KVMo2Se6 [P-62m] (temperature: 300, mass of: K, mass: 133.0) was studied in Boltzmann equation in r2SCAN, with K's mass set to 133, where its directionally averaged κL at room temperature from the r2SCAN phonon BTE with one element's mass altered equals 5.46 W/(m·K), its r2SCAN Boltzmann-transport lattice thermal conductivity κl along the best-conducting direction at room temperature after mass substitution on one element equals 7.87 W/(m·K), its κ_lat along the lowest-conductivity axis (T = 300 K, BTE, r²SCAN, mass of one atomic species changed) equals 0.65 W/(m·K), its ratio of κph along the most conductive direction to that along the least conductive at room temperature with one element assigned a different mass (Boltzmann transport, r²SCAN meta-GGA) equals 12.12, its mean phonon thermal conductivity of the isotopically pure crystal at room temperature from the Boltzmann transport equation in r2SCAN, with the mass of one element altered equals 5.78 W/(m·K) and its average frequency-normalised phonon broadening at room temperature from Boltzmann transport in r2SCAN with a modified mass for one element equals 0.90 %. Cu2GeTe2Se [Cmc21] (temperature: 300, mass of: Ge, mass: 28.1) was studied in Boltzmann equation in r2SCAN, with Ge's mass set to 28.1 (remark: without scattering by electrons), where its directionally averaged κL at room temperature from the r2SCAN phonon BTE with one element's mass altered equals 4.79 W/(m·K), its r2SCAN Boltzmann-transport lattice thermal conductivity κl along the best-conducting direction at room temperature after mass substitution on one element equals 5.35 W/(m·K), its κ_lat along the lowest-conductivity axis (T = 300 K, BTE, r²SCAN, mass of one atomic species changed) equals 4.44 W/(m·K), its ratio of κph along the most conductive direction to that along the least conductive at room temperature with one element assigned a different mass (Boltzmann transport, r²SCAN meta-GGA) equals 1.20, its mean phonon thermal conductivity of the isotopically pure crystal at room temperature from the Boltzmann transport equation in r2SCAN, with the mass of one element altered equals 4.87 W/(m·K) and its lattice thermal conductivity along the a axis at room temperature from the Boltzmann transport equation in r2SCAN with the atomic mass of one element changed equals 5.35 W/(m·K).